Calculated properties

We ran r2SCAN on KCaPt2P2 (Imm2, No. 44) and found that its cell volume (12 atoms) is 247.1 Å³.

We ran rigid-ion Morse (force field) on Sr2ZrTiO6 (I4/m, No. 87) and found that its cell volume is 261.9 Å³ and its number of formula units Z is 2.

When LiNi2H3 (C2/c, No. 15) is calculated with r2SCAN, the cell volume is 153.1 Å³ and the number of atoms in the cell is 24.

We ran LDA on Cd5S2Se3 (R-3m, No. 166) and found that its cell volume (hexagonal axes) is 627.7 Å³ and its number of formula units Z is 3.

When Ag5NiSn2 (R3m) is calculated with PBEsol, the cell volume (hexagonal axes, Z = 3) is 414.0 Å³ and the volume per atom is 17.25 Å³.

When Ga2PAs (P3m1) is calculated with vdW-DF2, the cell volume is 97.97 Å³ and the number of atoms in the cell is 4.

We ran r2SCAN on K6Na5Al3H18 (Cmmm) and found that its cell volume (Z = 2) is 1053 Å³.

We ran PBEsol on TaNbO5 (I4mm, No. 107) and found that its cell volume (14 atoms) is 263.4 Å³.